Simulation summary

- tetragonal V$_2$RhGa [I4/mmm], (100) surface, slab thickness = 8.2 Å: HSEsol work function φ 4.58 eV
- MnP-type NiSi [Pnma]: DFT-r2SCAN r2SCAN λ⟨ω²⟩ with spin-orbit correction where applied 196 meV², logarithmic moment ω$_{log}$ of the Eliashberg spectral function at the r2SCAN level, after any spin-orbit correction 24.2 meV